Calculated properties

At the DFT (r2SCAN) level, Si (P21/m) shows a unit-cell volume of 207.0 Å³ and a number of atoms in the cell of 10.
At the r2SCAN+rVV10 level, In2 Pd1 Se4 (C2/c) shows a unit-cell volume of 689.1 Å³ and a number of formula units Z of 4.